| Compound | Space group | experimental value | Functional | Result |
|---|---|---|---|---|
| CdMoN2 | P63/mmc, no. 194 | - | PBEsol+DMFT | Sommerfeld coefficient γ 0.444 mJ/(mol K²) |
| CaNi4Sb2 | P42/mnm, no. 136 | - | PBEsol+DMFT | Sommerfeld coefficient γ 22.512 mJ/(mol K²) |
| Ta2MnRu | P4/mmm, no. 123 | - | r2SCAN meta-GGA | formation energy relative to the convex hull 59 meV atom⁻¹; atomisation energy per atom 6.59 eV/atom; N(EF) 0.67 per eV per atom; unrenormalised electronic heat capacity coefficient 6.28 mJ/(mol K²); D_calc 14.38 g/cm³; ΔEf with SOC -0.241 eV/atom |
| common salt (NaCl) | P63/mmc, no. 194 | NaCl (Fm-3m): heat capacity 50.5 J/(mol K) (298 K) | r2SCAN, harmonic, at constant volume | harmonic heat capacity at 298 K by r2SCAN 47.6 J/(mol K) |